Computed values

Heusler Rh2MnSi
functional: r²SCAN
net magnetic moment: 1.25 μB/atom

RbNaLaTaO5 (space group P4/nmm)
functional: r²SCANh
net magnetic moment: 0.00 μB/atom

orthorhombic Mn1 Pt2 Ta1 (space group Fmmm, #69)
functional: HSE
net magnetic moment: 0.87 μB/atom

tetragonal Be1 Ge2 N4 Zn1 (space group I-4, #82)
functional: HSE
net magnetic moment: 0.00 μB/atom